First-principles data

Calculations on orthorhombic PbAg2ZrTe4 (Cmm2) with DFT-LDA yield a calculated smallest direct gap of 1.085 eV.